DFT-PBEsol predicts that Cs2AuCl [Fm-3m] has a lowest Γ-point phonon frequency excluding acoustic modes (imaginary reported as negative) of 53.32 cm-1, a mean clamped-ion dielectric constant of 3.932, a static refractive index n(0) averaged over directions of 1.983 and a Δn (ne − no) of 0.000. SevenNet-0 (machine-learned potential) predicts that NbMo3CN [Imm2] has a lowest Γ-point phonon frequency excluding acoustic modes (imaginary reported as negative) of 97.71 cm-1. PET-OMat-S (machine-learned potential) gives Mg2AgInSe4 [I-42m] (-1.5% biaxial strain in the (100) plane) a lowest Γ-point phonon frequency excluding acoustic modes (imaginary reported as negative) of 43.66 cm-1. r2SCAN+D3(BJ) predicts that AgAuBr2Cl2 [P-1] (-1.5% biaxial strain in the (001) plane) has a lowest Γ-point phonon frequency excluding acoustic modes (imaginary reported as negative) of 27.14 cm-1.